Crystal  Symmetry  Method  Mean distance between the carbon site and the 4 closest atoms [angstrom]
C2Si3  C2/m  r2SCAN meta-GGA  1.812